Simulation summary

At the r2SCAN level, Ba12 In1 Sr3 (space group #123) shows an E_above_hull of 42 meV/atom, a cohesive energy of the solid of 2.08 eV/atom, a DOS at the Fermi level of 0.54 per eV per atom, a γ_band of 20.3 mJ/(mol K²) and a calculated density of 3.53 g/cm³.